Simulation summary

Crystal & Space group & Functional & Result \\
\hline
Hg$_{2}$O$_{4}$W & C2/c, #15 & DFT-r2SCAN & unit cell volume (28 atoms) 458.9 Å³ \\
SiO2 & I-42d & PET-OMat-S+D3(BJ) (machine-learned potential) & unit cell volume (12 atoms) 176.0 Å³ \\